cesium calcium neptunium oxide (Cs4CaNp3O12) [Im-3m]; r²SCAN+U; formation energy from the elements -2.78 eV/atom
β-UO3; HSEsol; formation energy from the elements -3.22 eV/atom [experiment: formation enthalpy = -1220 kJ/mol, or -3.161 eV/atom (β)]
GeIn2Te4 [I-4]; revTPSS (remark: doubtful: it includes the strain energy of another functional's geometry); formation energy from the elements -0.13 eV/atom
SbGa3N3As [P3m1]; LDA (remark: doubtful: it includes the strain energy of another functional's geometry); formation energy from the elements -0.19 eV/atom
Ca2Au4Zn5 intermetallic [Fmmm]; r2SCAN; formation energy from the elements -0.49 eV/atom
Sr2PdZn4Ge3 [P-4m2]; r2SCAN; formation energy from the elements -0.47 eV/atom
K2Dy(CO3)(PO4) [P21/m]; r2SCAN; formation energy from the elements -2.57 eV/atom
Ca2CmO4 [Pbam]; r2SCAN; formation energy from the elements -3.12 eV/atom